## Y3Ni4Ge6 (space group P2_1/m)
DFT-PBE results
volume of the unit cell: 444.3 Å³
number of formula units Z: 2
volume per atom: 17.09 Å³

## ScRh2Cu (space group P4/mmm)
DFT-PBEsol results
cell volume (Z = 1): 56.34 Å³
volume per atom: 14.08 Å³

## WTaSi4 (space group Pmma)
DFT (LDA) results
volume of the unit cell: 167.5 Å³
number of atoms in the cell: 12
volume per atom: 13.95 Å³

## LaLuSe2 (space group Fd-3m)
DFT-r2SCAN results
volume of the conventional unit cell: 1609 Å³
number of atoms in the cell: 64
volume per atom: 25.14 Å³

## Cs3AcF6 (space group R-3)
DFT-r2SCAN results
volume of the conventional unit cell (hexagonal axes): 1733 Å³
number of atoms in the cell: 60

## AlGa3P4 (space group P-43m)
r2SCAN+D3(BJ) results
unit cell volume: 162.5 Å³
number of formula units Z: 1

## Hf5C4O (space group R-3m)
DFT-HSE06 results
unit cell volume (hexagonal axes, 30 atoms): 372.2 Å³
volume per atom: 12.41 Å³

## NaTlSe2 (space group R3m)
r2SCAN-L results
cell volume (hexagonal axes): 312.1 Å³
number of atoms in the cell: 12

## Zn4CdIn3Ga4 (space group I4mm)
vdW-DF3-opt2 results
unit-cell volume: 471.4 Å³
number of formula units Z: 2
volume per atom: 19.64 Å³

## Ni2SbAsO6 (space group P-1)
r2SCAN+U+rVV10 results
volume of the unit cell: 216.6 Å³
number of formula units Z: 2
volume per atom: 10.83 Å³

## AgNbSiS4 (space group Amm2)
r2SCAN+rVV10 results
unit cell volume: 536.2 Å³
number of atoms in the cell: 28

## ordered PbS0.25Se0.5Te0.25 (space group C2/m)
GFN1-xTB (tight binding) results
cell volume: 416.4 Å³
number of atoms in the cell: 16
volume per atom: 26.02 Å³

## CoPtNi (space group I4mm)
EAM (force field) results
conventional cell volume: 72.14 Å³
number of atoms in the cell: 6

## WNi (space group Pmma)
vdW-DF3-opt1 results
volume of the conventional unit cell: 51.95 Å³
number of formula units Z: 2
volume per atom: 12.99 Å³

## ordered Hf0.5Zr0.5TiP (space group I4mm)
optB88-vdW results
conventional cell volume: 196.3 Å³
number of atoms in the cell: 12
volume per atom: 16.36 Å³

## Ruddlesden-Popper Sr2MnO4
DFT-PBE results
conventional cell volume: 185.5 Å³
number of atoms in the cell: 14
volume per atom: 13.25 Å³

## Mg2Pd2Ga3 (space group C2/m)
SevenNet-l3i5 (machine-learned potential) results
volume of the unit cell (Z = 2): 244.5 Å³

## spinel ZnAl2S4
r2SCAN+rVV10 results
unit cell volume: 996.2 Å³
number of formula units Z: 8

## Li6TeO6 (space group R-3)
PET-OMAD-S (machine-learned potential) results
cell volume (hexagonal axes): 385.5 Å³
number of formula units Z: 3

## C13H13NO3 (space group P-1)
r2SCAN+rVV10 results
volume of the conventional unit cell (60 atoms): 526.8 Å³

## Li4NbO4 (space group I4/m)
PET-OMAD-S (machine-learned potential) results
unit-cell volume (Z = 2): 190.1 Å³

## Ta2ZrSi3C6 (space group P3m1)
r2SCAN+D3(BJ) results
cell volume (12 atoms): 149.5 Å³
volume per atom: 12.46 Å³

## Nb
PBE+D3 results
volume of the unit cell: 34.82 Å³
number of atoms in the cell: 2

## Ag2HgGeSeTe3 (space group P1)
DFT-PBEsol results
conventional cell volume: 238.2 Å³
number of atoms in the cell: 8
volume per atom: 29.78 Å³

## Cs2ZnSnTe2Se2 (space group C2)
DFT (LDA) results
unit cell volume (16 atoms): 527.1 Å³
volume per atom: 32.95 Å³

## PbSiTe3 (space group P-31m)
r2SCAN+rVV10 results
cell volume V: 322.9 Å³
number of formula units Z: 2
volume per atom: 32.29 Å³

## MgZnS2 (space group Pmc21)
DFT-r2SCAN results
conventional cell volume (8 atoms): 169.0 Å³

## PtNi3GeSi3 (space group Pm)
DFT-PBEsol results
volume of the conventional unit cell (8 atoms): 103.5 Å³

## ordered CdS0.5Se0.5 (space group R3m)
Stillinger-Weber (force field) results
conventional cell volume (hexagonal axes, 24 atoms): 629.5 Å³
volume per atom: 26.23 Å³

## β-BaB2O4
DFT-r2SCAN results
unit cell volume (hexagonal axes): 1738 Å³
number of atoms in the cell: 126

## Ti4SnB4S (space group P-6m2)
DFT-PBE results
cell volume (Z = 1): 119.3 Å³

## BaCu2P4 (space group Fddd)
DFT-r2SCAN results
volume of the conventional unit cell (Z = 8): 1051 Å³
volume per atom: 18.77 Å³